Simulation summary

Zn2Ge2Te5 in P-3m1 / r2SCAN+rVV10 / total spin moment: 0.00 μB per formula unit
NiMnZr4 in I422 / r²SCAN / total spin moment: 0.00 μB per formula unit
Bi2O3 in Pmn21 / r2SCAN+rVV10 / total spin moment: 0.00 μB per formula unit
Na4P2S6 in C2/m / r²SCAN / total spin moment: 0.00 μB per formula unit
Co5O8 in F-43m / optB88-vdW / total spin moment: 5.05 μB per formula unit
Fe10CrV3 in Amm2 / GGA-PBEsol (remark: another spin order may be lower) / total spin moment: 18.69 μB per formula unit
Fe2K3Cl9 in P-3m1 / r2SCAN+U+rVV10 / total spin moment: 0.00 μB per formula unit
IrGa2CoO8 in Cmmm / r2SCAN+U / total spin moment: 0.00 μB per formula unit
GdFeO3-type VTbO3 / r2SCAN+rVV10 (remark: 4f moments left out) / total spin moment: 0.00 μB per formula unit
Al5Mn3 in Cmmm / optB88-vdW / total spin moment: 0.00 μB per formula unit
HgMn3S2Te2 in R3m / HSE06 (remark: another spin order may be lower) / total spin moment: 15.00 μB per formula unit
ZnPt2Li in Fm-3m / r²SCAN / total spin moment: 0.00 μB per formula unit
cryolite-type NiNa3F6 / PBE+U / total spin moment: 3.0 μB per formula unit
GaCu32Li16Ge3Si12 in I4mm / r²SCAN / total spin moment: 0.00 μB per formula unit
GdBiBr6 in C2 / r2SCAN+rVV10 / total spin moment: 7.00 μB per formula unit
Cu2Co3In3 in P-62m / GGA-PBEsol (remark: another spin order may be lower) / total spin moment: 2.98 μB per formula unit
Cu2CaLi2As2 in R-3m / GGA-PBEsol / total spin moment: 0.00 μB per formula unit
Au6Ti2Hf in C2/m / r²SCAN / total spin moment: 0.00 μB per formula unit
CsAgIn2Te4 in P3121 / r2SCAN+rVV10 / total spin moment: 0.00 μB per formula unit
Ti3B2 in P4/mbm / r²SCAN / total spin moment: 0.00 μB per formula unit
Mo7NbGe4Si12 in P4/mmm / r²SCAN / total spin moment: 0.00 μB per formula unit
MnVRb2F6 in Fm-3m / HLE16 / total spin moment: 2.0 μB per formula unit
CoPdSr2Si2 in P-4m2 / GGA-PBEsol / total spin moment: 0.45 μB per formula unit
RbNbO3 in P63/mmc / r²SCAN / total spin moment: 0.00 μB per formula unit
NbTa3Si2 in Cmmm / r²SCAN / total spin moment: 0.00 μB per formula unit
NbBa2O2F4 in I4/mmm / r2SCAN+rVV10 (remark: the magnetic order is undecided) / total spin moment: 0.95 μB per formula unit
PrSF in P4/nmm / r²SCAN (remark: 4f moments left out) / total spin moment: 0.00 μB per formula unit
Al4Th in P6/mmm / r²SCAN / total spin moment: 0.00 μB per formula unit
CoAgCuBr4 in I-4 / LDA+U (remark: another spin order may be lower) / total spin moment: 3.00 μB per formula unit
PtY2Ge in P21/m / r²SCAN / total spin moment: 0.00 μB per formula unit
Sc5TeS5 in C2/m / r²SCAN / total spin moment: 0.00 μB per formula unit
VSnS2Se2 in P-3m1 / rVV10 (remark: another spin order may be lower) / total spin moment: 1.03 μB per formula unit